First-principles data

Calculations on MgInF3 (Pm-3m) with r2SCAN+rVV10 yield a cell volume (5 atoms) of 66.60 Å³.
Calculations on Pb3Fe4O9 (R-3) with r2SCAN+U yield a unit cell volume (hexagonal axes) of 3289 Å³ and a number of atoms in the cell of 192.
Calculations on TiNbPtAl3 (Amm2) with hybrid DFT (HSE06) yield a unit cell volume (Z = 2) of 186.3 Å³ and a volume per atom of 15.53 Å³.
Calculations on Sc3Te (Cmcm) with DFT (r2SCAN) yield a cell volume V of 379.8 Å³ and a number of atoms in the cell of 16.
Calculations on Ti4InSiC2 (P-6m2) with r2SCAN+SOC yield a unit cell volume (Z = 1) of 111.4 Å³ and a volume per atom of 13.93 Å³.
With DFT (r2SCAN), we obtain for Mg2PdAg (P4/mmm) a volume of the unit cell (Z = 1) of 67.56 Å³.
Calculations on IrCo4Ni2 (R3m) with DFT (r2SCAN) yield a unit cell volume (hexagonal axes) of 240.3 Å³, a number of atoms in the cell of 21 and a volume per atom of 11.44 Å³.
With DFT (PBEsol), we obtain for calcium peroxide (Pa-3) a cell volume of 157.1 Å³ and a number of atoms in the cell of 12.